DFT results

Within r²SCAN+rVV10, InSeS [No. 14] is found to have an energy above hull of 94 meV/atom, a cohesive energy of 3.33 eV/atom and a density of 4.84 g/cm³.

Within r²SCAN+U, Na2Cu2(P2O7)F2 [No. 15] is found to have an energy above hull of 0.0 meV/atom and a density of 3.67 g/cm³.

BiZn2SbO6 [No. 146] was studied in r²SCAN, where its energy above hull equals 60 meV/atom, its cohesive energy equals 3.99 eV/atom, its density equals 7.02 g/cm³ and its formation energy with spin-orbit coupling equals -1.448 eV/atom.

Within r²SCAN+rVV10, RhIrBr6 [No. 5] is found to have an energy above hull of 0.0 meV/atom, a cohesive energy of 3.26 eV/atom, a density of 6.18 g/cm³ and a formation energy with spin-orbit coupling of -0.473 eV/atom.

Within r²SCAN+rVV10, IrSbBr6 [No. 5] is found to have an energy above hull of 41 meV/atom, a cohesive energy of 2.89 eV/atom, a density of 5.46 g/cm³ and a formation energy with spin-orbit coupling of -0.479 eV/atom.

Fr5AmO6 [C2/m] was studied in r²SCAN, where its energy above hull equals 0.0 meV/atom, its density equals 8.01 g/cm³ and its formation energy with spin-orbit coupling equals -1.794 eV/atom.

Within r²SCAN+U, NaCrF6 [No. 62] is found to have an energy above hull of 0.0 meV/atom and a density of 3.00 g/cm³.

Within r²SCAN, TlHPO3 [P21/c] is found to have an energy above hull of 39 meV/atom, a cohesive energy of 4.35 eV/atom, a density of 5.15 g/cm³ and a formation energy with spin-orbit coupling of -1.598 eV/atom.

Within r²SCAN+rVV10, Cs4VS4 [No. 137] is found to have an energy above hull of 0.0 meV/atom, a cohesive energy of 3.65 eV/atom and a density of 3.66 g/cm³.

Fr2GdAgCl6 [No. 225] was studied in r²SCAN+rVV10, where its energy above hull equals 0.0 meV/atom, its density equals 4.98 g/cm³ and its formation energy with spin-orbit coupling equals -2.192 eV/atom.

Within r²SCAN, LuMoO4Br [P-1] is found to have an energy above hull of 0.0 meV/atom, a cohesive energy of 5.83 eV/atom and a density of 5.72 g/cm³.

Y5RuBi2 [No. 62] was studied in r²SCAN+rVV10, where its energy above hull equals 0.0 meV/atom, its cohesive energy equals 4.93 eV/atom, its density equals 7.23 g/cm³ and its formation energy with spin-orbit coupling equals -0.727 eV/atom.

K2Ce2HfS6 [No. 12] was studied in r²SCAN+rVV10, where its energy above hull equals 38 meV/atom, its cohesive energy equals 5.27 eV/atom, its density equals 3.90 g/cm³ and its formation energy with spin-orbit coupling equals -2.014 eV/atom.

Within r²SCAN+rVV10, CsCeNiS3 [No. 63] is found to have an energy above hull of 18 meV/atom, a cohesive energy of 4.79 eV/atom and a density of 4.51 g/cm³.

Within r²SCAN, Ca2AuO2Cl [No. 166] is found to have an energy above hull of 0.0 meV/atom, a cohesive energy of 4.79 eV/atom, a density of 5.05 g/cm³ and a formation energy with spin-orbit coupling of -2.360 eV/atom.

K2Mn3S4 [No. 13] was studied in r²SCAN, where its energy above hull equals 0.0 meV/atom, its cohesive energy equals 3.88 eV/atom and its density equals 2.92 g/cm³. Measurements on K2Mn3S4 (orthorhombic) find a density of 2.83 g/cm³ (single crystal, X-ray).

(VO)2(SeO3)3 [No. 14] was studied in r²SCAN, where its energy above hull equals 0.0 meV/atom, its cohesive energy equals 4.50 eV/atom and its density equals 3.86 g/cm³.

Ba4Mn3ThO12 [No. 166] was studied in r²SCAN+U, where its energy above hull equals 10 meV/atom, its density equals 6.58 g/cm³ and its formation energy with spin-orbit coupling equals -2.853 eV/atom.

Rb3Tl3SrBr8 [No. 166] was studied in r²SCAN+rVV10, where its energy above hull equals 40 meV/atom, its cohesive energy equals 3.19 eV/atom, its density equals 4.39 g/cm³ and its formation energy with spin-orbit coupling equals -1.592 eV/atom.

Within r²SCAN+U, Rb2NaPuBr5 [No. 36] is found to have an energy above hull of 8 meV/atom and a density of 4.31 g/cm³.

Within r²SCAN, NaBi3V2O10 [No. 1] is found to have an energy above hull of 0.0 meV/atom, a cohesive energy of 4.86 eV/atom, a density of 6.30 g/cm³ and a formation energy with spin-orbit coupling of -1.917 eV/atom.

Within r²SCAN+rVV10, KLiTiSe3 [No. 15] is found to have an energy above hull of 17 meV/atom, a cohesive energy of 4.00 eV/atom and a density of 3.68 g/cm³.

Within r²SCAN, MgCr2Se4 [No. 227] is found to have an energy above hull of 0.0 meV/atom, a cohesive energy of 3.72 eV/atom and a density of 4.79 g/cm³.

Within r²SCAN+rVV10, CaFe2O4-type BaDy2S4 (remark: 4f levels left out) is found to have an energy above hull of 0.0 meV/atom and a density of 5.52 g/cm³. Experimentally, it has a density of 5.46 g/cm³ (CaFe2O4 type, pycnometry).

Bi6MgO4(AsO4)4 [P-1] was studied in r²SCAN, where its energy above hull equals 0.0 meV/atom, its cohesive energy equals 4.22 eV/atom, its density equals 7.10 g/cm³ and its formation energy with spin-orbit coupling equals -1.429 eV/atom.

TaI2Cl3 [No. 2] was studied in r²SCAN+rVV10, where its energy above hull equals 15 meV/atom, its cohesive energy equals 3.72 eV/atom, its density equals 4.64 g/cm³ and its formation energy with spin-orbit coupling equals -1.184 eV/atom.

Within r²SCAN+U, MnNpF6 [No. 225] is found to have an energy above hull of 31 meV/atom and a density of 4.31 g/cm³.

Cr2AmF12 [No. 2] was studied in r²SCAN+U+rVV10, where its energy above hull equals 45 meV/atom, its density equals 4.92 g/cm³ and its formation energy with spin-orbit coupling equals -2.889 eV/atom.

Within r²SCAN, Sr6CaZr(BO3)6 [No. 148] is found to have an energy above hull of 0.0 meV/atom, a cohesive energy of 6.47 eV/atom and a density of 4.11 g/cm³.

RbBr2Cl [No. 160] was studied in r²SCAN+rVV10, where its energy above hull equals 40 meV/atom, its cohesive energy equals 2.43 eV/atom and its density equals 3.72 g/cm³.

Within r²SCAN+rVV10, C12H14CdCl2N2 [P21/c] is found to have an energy above hull of 148 meV/atom, a cohesive energy of 4.67 eV/atom and a density of 1.95 g/cm³.

CdIn4P4Se [No. 160] was studied in r²SCAN+rVV10, where its energy above hull equals 11 meV/atom, its cohesive energy equals 3.30 eV/atom and its density equals 4.94 g/cm³.